First-principles data

CaRu2C2 [I4/mmm, #139]
functional: DFT-r2SCAN
bare conduction-electron plasma energy E_p: 3.54 eV
minimum unscreened ħω_p over polarizations: 2.26 eV
energy of the lowest plasmon mode: 13.22 eV
fraction of incident sunlight absorbed by an opaque specimen: 57 %
T_vis of a 10 nm film: 36 %
spectral width of the hyperbolic regime: 0.00 eV

BaAu2SnSe4 [I222, #23]
functional: r²SCAN+rVV10
shear modulus: 10.9 GPa
Young modulus: 29.4 GPa
lateral contraction ratio ν: 0.35
theoretical density: 6.96 g/cm3
bulk modulus of elasticity: 31.1 GPa
universal anisotropy index A^U: 1.5

MgHgS2 [I41/amd]
functional: DFT-HSE06
calculated bandgap: 0.00 eV

(001) EuH2 surface [Pnma, #62], slab thickness = 10.4 Å
functional: DFT-PBEsol
surface electron affinity χ: 2.08 eV